With HSE06, we obtain for Li14Mn2O9 (P-3) (+1% biaxial strain in the (0001) plane) an out-of-plane strain ε⊥ for the (0001) orientation of -0.756 %.